Computed values

ZrVSe4 in P2/m, double counting: fixed, kelvin: 600 / PBEsol+DMFT at 600 K with a fixed double counting / magnetic-ion contribution to the states at the poorer edge of the DMFT gap (0 if there is no gap or a wide band sets it) 0.0 % / electronic heat capacity coefficient by DMFT 27.6 mJ/(mol K²)
rock-salt PbTe in Fm-3m / PBEsol / mean coefficient of linear thermal expansion at T = 300 K 18.07 ppm/°C / average Grüneisen parameter at 300 K 1.995 / CP(T = 300 K) 50.96 J/(mol K) / entropy at 298.15 K 108.48 J/(mol K); vs measured: linear thermal expansion coefficient 19.8 10⁻⁶/K (298 K), Grüneisen parameter 2.03 (rocksalt, temperature-independent value, diffraction), heat capacity 50.7 J/(mol K), standard entropy 110 J/(mol K) (298 K)